amorphous germanium-arsenic-antimony-selenium (17 at.% Ge, 18 at.% As, 9 at.% Sb and 56 at.% Se)
functional: r2SCAN with HSE06's shift
remark: a learned potential made the glass
refractive index at 1550 nm: 2.879

amorphous germanium-antimony-selenium (17 at.% Ge, 26 at.% Sb and 57 at.% Se)
functional: r2SCAN with HSE06's shift
remark: a learned potential made the glass
refractive index at 1550 nm: 3.247

amorphous germanium-tellurium-selenium (32 at.% Ge, 47 at.% Te and 21 at.% Se)
functional: r2SCAN with HSE06's shift
remark: a learned potential made the glass
refractive index at 1550 nm: 3.758

amorphous germanium-tellurium-selenium (17 at.% Ge, 19 at.% Te and 64 at.% Se)
functional: r2SCAN with HSE06's shift
remark: a learned potential made the glass
refractive index at 1550 nm: 2.895